{"formula": "cubic Nb-Zr-Mo compound NbZrMo₄", "sg": "F4̄3m, cubic", "xc": "PBEsol", "unit cell volume [Å³]": 414.6, "number of atoms in the cell": 24}
{"formula": "CsUF6", "sg": "R-3", "xc": "PBEsol", "unit cell volume (hexagonal axes) [Å³]": 477.0, "number of formula units Z": 3, "volume per atom [Å³]": 19.87}
{"formula": "MgZnSn2O6", "sg": "R3", "xc": "HSE06", "unit cell volume (hexagonal axes, 30 atoms) [Å³]": 340.1}
{"formula": "monoclinic ordered Ga₂S₀.₅Te₂.₅", "sg": "C2/m, monoclinic", "xc": "r2SCAN", "remark": "doubtful: this method may have relaxed the cell to another structure than the given one", "unit cell volume (20 atoms) [Å³]": 533.5}
{"formula": "LaO2", "sg": "I4/mmm", "xc": "MACE-MPA-0 (machine-learned potential)", "unit cell volume [Å³]": 83.96, "number of atoms in the cell": 6, "volume per atom [Å³]": 13.99}
{"formula": "ZnCdGeSe4", "sg": "I-4", "xc": "LDA", "unit cell volume [Å³]": 347.3, "number of formula units Z": 2, "volume per atom [Å³]": 24.81}
{"formula": "hexagonal Y-Ag-Al compound Y₃AgAl₅", "sg": "P6̄2m, hexagonal", "xc": "LDA", "unit cell volume [Å³]": 179.4, "number of atoms in the cell": 9}
{"formula": "orthorhombic calcium molybdenum oxide Ca₃Mo₂O₇", "sg": "Cmc2₁, orthorhombic", "xc": "r2SCANh", "unit cell volume (Z = 4) [Å³]": 601.9, "volume per atom [Å³]": 12.54}
{"formula": "monoclinic AgP₂Se₆V", "sg": "C2, monoclinic", "xc": "rev-vdW-DF2", "unit cell volume (20 atoms) [Å³]": 464.5, "volume per atom [Å³]": 23.23}
{"formula": "monoclinic AsAuO₂", "sg": "C2/m, monoclinic", "xc": "PBEsol", "unit cell volume [Å³]": 235.5, "number of atoms in the cell": 16}
{"formula": "hexagonal MoSSe", "sg": "P6₃mc, hexagonal", "xc": "PBE+D3(BJ)", "unit cell volume (6 atoms) [Å³]": 110.3}
{"formula": "trigonal manganese platinum selenide MnPtSe₂", "sg": "P3̄m1, trigonal", "xc": "PBE", "unit cell volume (Z = 1) [Å³]": 74.97}